Calculated properties

According to r²SCAN+rVV10, AsSe2 (C2) has a cell volume V of 635.5 Å³, a number of formula units Z of 8 and a volume per atom of 26.48 Å³. According to PBEsol, MnFe3 (P4/mmm) has a unit cell volume (4 atoms) of 43.04 Å³. According to r²SCAN+rVV10, Rb2AgGdCl6 (Fm-3m) has a conventional cell volume (Z = 4) of 1193 Å³. At the r2SCAN level, OsP (Pnma) shows a unit cell volume of 113.2 Å³ and a number of formula units Z of 4. At the r2SCAN level, CaPd2Ga3 (P6/mmm) shows a unit cell volume of 106.1 Å³, a number of formula units Z of 1 and a volume per atom of 17.68 Å³. According to r²SCAN+rVV10, Ca3BiP (Pm-3m) has a conventional cell volume (5 atoms) of 156.2 Å³. According to MACE-MPA-0 (machine-learned potential), Mn3Fe2NiAl6 (Cmmm) has a unit cell volume (Z = 2) of 299.2 Å³. According to r2SCAN, Rb3Cu2InF9 (C2/m) has a unit cell volume (Z = 2) of 455.4 Å³ and a volume per atom of 15.18 Å³. According to PBEsol, Mg2NbRh4In (P4/mmm) has a unit cell volume (8 atoms) of 121.6 Å³. According to BEEF-vdW, MgAlInSiO6 (R3) has a cell volume V (hexagonal axes, Z = 3) of 299.4 Å³. At the r2SCAN level, Zr3GeC2 (P6_3/mmc) shows a volume of the unit cell (12 atoms) of 185.2 Å³. At the r2SCAN level, Pb3HfTi2O9 (P4mm) shows a volume of the conventional unit cell (Z = 1) of 199.4 Å³. According to PBEsol, Cu2PSe4 (I-42m) has a unit cell volume (14 atoms) of 302.0 Å³. According to r2SCAN, YHg (Pm-3m) has a volume of the conventional unit cell (2 atoms) of 50.88 Å³. At the r2SCAN level, Zr7RhCdIn (P4/mmm) shows a unit-cell volume (Z = 2) of 425.4 Å³. At the PET-OMat-S (machine-learned potential) level, Al3In2P2Sb3 (Cm) shows a unit cell volume of 568.6 Å³, a number of atoms in the cell of 20 and a volume per atom of 28.43 Å³. At the r²SCAN+rVV10 level, BiMgCrO5 (P2_1/c) shows a unit-cell volume (Z = 4) of 433.3 Å³ and a volume per atom of 13.54 Å³. According to rMS-RPBEl, Au2Cu2In (C2/m) has a volume of the unit cell (Z = 2) of 157.4 Å³ and a volume per atom of 15.74 Å³. At the PBEsol level, CdHg4S5 (R3m) shows a unit cell volume (hexagonal axes) of 756.8 Å³ and a number of atoms in the cell of 30. According to r2SCAN, GeN (Cmc2_1) has a volume of the conventional unit cell of 237.8 Å³ and a number of atoms in the cell of 16. At the SevenNet-l3i5 (machine-learned potential) level, ScInGa2O6 (R3) shows a volume of the conventional unit cell (hexagonal axes, Z = 3) of 337.5 Å³ and a volume per atom of 11.25 Å³. At the PBE+D3(BJ) level, Si2CGe (P-4m2) shows a unit cell volume (Z = 1) of 59.69 Å³. According to PBE, NaI (Fm-3m) has a unit cell volume of 277.8 Å³, a number of formula units Z of 4 and a volume per atom of 34.72 Å³. At the EAM (force field) level, Pt6Ag5 (C2/m) shows a volume of the unit cell of 339.1 Å³ and a number of atoms in the cell of 22. At the r2SCAN level, Dy2InGe2 (P4/mbm) shows a unit cell volume (Z = 2) of 225.2 Å³. According to SG4, Ti2PtRhCu2Al2 (P-4m2) has a volume of the conventional unit cell of 111.1 Å³, a number of formula units Z of 1 and a volume per atom of 13.89 Å³. At the r²SCAN+D4 level, TiSbTe2 (P-3m1) shows a unit cell volume (Z = 2) of 234.3 Å³. According to r2SCAN, Sb2O3(TeO3)2 (P21/c) has a volume of the unit cell of 728.5 Å³ and a number of formula units Z of 4. At the PET-MAD-S 1.6 (machine-learned potential) level, CaAg2Ga4 (I4/mmm) shows a conventional cell volume of 266.0 Å³, a number of atoms in the cell of 14 and a volume per atom of 19.00 Å³. At the PET-OMAD-S (machine-learned potential) level, MgZnTe2 (P3m1) shows a unit cell volume of 122.4 Å³ and a number of atoms in the cell of 4. According to PET-OMat-S (machine-learned potential), K5NBr2 (P4/mmm) has a unit-cell volume (8 atoms) of 278.9 Å³. According to r2SCAN, MnNi2Ir (P4/mmm) has a unit-cell volume of 48.52 Å³ and a number of formula units Z of 1.